Computed values

r²SCAN+rVV10 gives Al2O3 (space group Cc) a cell volume (20 atoms) of 250.0 Å³.

SG4 predicts that rhombohedral ScIn₂BN₄ (space group R3m) has a unit cell volume (hexagonal axes, Z = 3) of 306.5 Å³.

PBEsol gives monoclinic In₂H₂O₂SeS (space group Pm) a cell volume V (Z = 1) of 129.4 Å³.

HSE06 predicts that triclinic WTi₅ (space group P1̄) has a volume of the conventional unit cell (Z = 1) of 101.2 Å³.